Calculated properties

We ran the RPA on a reaction (on r2SCAN's orbitals) on trigonal Li10Rh2H7 (space group P-3m1) (reaction: release_H2) and found that its ΔE_RPA for H2 evolution is 1.82 eV per molecule.